First-principles data

BaAgN (space group C2/m) by r2SCAN+rVV10 -> formation energy relative to the convex hull 69 meV atom⁻¹, atomization energy per atom 3.84 eV/atom, DOS at the Fermi level 0.47 per eV per atom, band value of the electronic specific heat coefficient 3.33 mJ/(mol K²), D_calc 6.16 g/cm³
TiCoGa (space group R3m) by r2SCAN -> formation energy relative to the convex hull 91 meV atom⁻¹, atomization energy per atom 4.51 eV/atom, DOS at the Fermi level 0.36 per eV per atom, band value of the electronic specific heat coefficient 2.58 mJ/(mol K²), D_calc 6.94 g/cm³
AgPtTe4 (space group C2/m) by r2SCAN+rVV10 -> formation energy relative to the convex hull 30 meV atom⁻¹, atomization energy per atom 3.42 eV/atom, DOS at the Fermi level 0.44 per eV per atom, band value of the electronic specific heat coefficient 6.24 mJ/(mol K²), D_calc 8.78 g/cm³, formation energy E_f calculated with spin–orbit coupling (SOC) -0.192 eV/atom
La2MgAg2 (space group P4/mbm) by r2SCAN -> formation energy relative to the convex hull 4 meV atom⁻¹, atomization energy per atom 3.33 eV/atom, DOS at the Fermi level 1.01 per eV per atom, band value of the electronic specific heat coefficient 11.95 mJ/(mol K²), D_calc 6.18 g/cm³
CoRuIr4 (space group Cmc21) by r2SCAN -> formation energy relative to the convex hull 56 meV atom⁻¹, atomization energy per atom 6.56 eV/atom, DOS at the Fermi level 0.86 per eV per atom, band value of the electronic specific heat coefficient 12.12 mJ/(mol K²), D_calc 18.89 g/cm³, formation energy E_f calculated with spin–orbit coupling (SOC) 0.015 eV/atom
Hf4CoC2 (space group Cmcm) by r2SCAN -> formation energy relative to the convex hull 79 meV atom⁻¹, atomization energy per atom 7.19 eV/atom, DOS at the Fermi level 0.35 per eV per atom, band value of the electronic specific heat coefficient 5.74 mJ/(mol K²), D_calc 12.59 g/cm³, formation energy E_f calculated with spin–orbit coupling (SOC) -0.709 eV/atom
SrMgSi (space group P4/nmm) by r2SCAN -> formation energy relative to the convex hull 0.0 meV atom⁻¹, atomization energy per atom 3.20 eV/atom, DOS at the Fermi level 0.03 per eV per atom, band value of the electronic specific heat coefficient 0.21 mJ/(mol K²), D_calc 3.00 g/cm³
CuAg4 (space group C2/m) by r2SCAN -> formation energy relative to the convex hull 45 meV atom⁻¹, atomization energy per atom 3.03 eV/atom, DOS at the Fermi level 0.27 per eV per atom, band value of the electronic specific heat coefficient 3.15 mJ/(mol K²), D_calc 10.19 g/cm³